CaAlSiN3 (Cc) / r²SCAN+D3 / cell volume (Z = 4): 277.4 Å³
monoclinic FePt3Ga (C2/c, monoclinic) / SevenNet-0 (machine-learned potential) / cell volume: 295.5 Å³ / number of atoms in the cell: 20
trigonal Mg4SiGeO8 (P3m1, trigonal) / r2SCAN / cell volume: 149.9 Å³ / number of formula units Z: 1 / volume per atom: 10.70 Å³
tetragonal Zn4CBr4 (I4/mmm, tetragonal) / LDA / cell volume: 303.0 Å³ / number of atoms in the cell: 18 / volume per atom: 16.84 Å³
chalcopyrite silver gallium diselenide / AM05 / cell volume: 392.8 Å³ / number of atoms in the cell: 16
trigonal CdCu3S2Se2 (P3m1, trigonal) / PET-OMAD-S (machine-learned potential) / cell volume (8 atoms): 160.6 Å³
monoclinic B2SO6 (P21/c, monoclinic) / r2SCAN / cell volume (Z = 4): 408.2 Å³ / volume per atom: 11.34 Å³
tetragonal FeCo6 (I4/mmm, tetragonal) / r2SCAN / cell volume: 155.4 Å³ / number of atoms in the cell: 14 / volume per atom: 11.10 Å³
Mg2WMoO8 (C2) / PBE / cell volume: 317.9 Å³ / number of formula units Z: 2
orthorhombic PdGeS3 (Cmc21, orthorhombic) / rev-vdW-DF2 / cell volume: 429.9 Å³ / number of formula units Z: 4
cubic NaCaCoH6 (F-43m, cubic) / r2SCAN / cell volume (36 atoms): 334.7 Å³
tetragonal tungsten monoboride (WB) (I41/amd, tetragonal) / r2SCAN / cell volume: 233.0 Å³ / number of formula units Z: 8
orthorhombic CSi11 (C222, orthorhombic) / PET-OMat-S (machine-learned potential) / cell volume: 344.7 Å³ / number of atoms in the cell: 24
hexagonal ordered GaSb0.25As0.75 (P63mc, hexagonal) / LDA / cell volume: 377.2 Å³ / number of atoms in the cell: 16 / volume per atom: 23.58 Å³
MgHgS2 (I-42d) / GAM / cell volume: 404.8 Å³ / number of formula units Z: 4
CuAu-ordered GaAs0.5P0.5 / PBEsol / cell volume (4 atoms): 87.11 Å³ / volume per atom: 21.78 Å³